Ge5Si (P21/m) / PBEsol / cell volume (12 atoms) 267.3 Å³
ZnNaCsS2 (I-4m2, #119) / TPSS / cell volume 259.5 Å³ / number of atoms in the cell 10
CuPd2Ni (Fm-3m, #225) / r²SCAN / cell volume (Z = 4) 209.6 Å³ / volume per atom 13.10 Å³
MnCrS2Cl (Pnma) / r²SCAN / cell volume 380.2 Å³ / number of formula units Z 4
TaLaO4 (Cmmm, #65) / r²SCAN / cell volume (Z = 2) 177.5 Å³ / volume per atom 14.79 Å³
AgBS2 (Pmc21) / rev-vdW-DF2 / cell volume 153.1 Å³ / number of formula units Z 2
CoNi2 (P-3m1) / r²SCAN / cell volume (3 atoms) 31.68 Å³ / volume per atom 10.56 Å³
CuBa2O2I (R-3m, #166) / r²SCAN / cell volume (hexagonal axes) 501.0 Å³ / number of formula units Z 3 / volume per atom 27.84 Å³
VSiSb (P4/nmm) / PET-MAD-S 1.6 (machine-learned potential) / cell volume 98.25 Å³ / number of atoms in the cell 6
Zn4OsMo (F-43m, #216) / r²SCAN / cell volume (24 atoms) 320.4 Å³
IrTeS2 (C2/m, #12) / HSE06 / cell volume (8 atoms) 169.4 Å³
Al8As7Sb (I-42m) / SOGGA / cell volume 751.3 Å³ / number of formula units Z 2 / volume per atom 23.48 Å³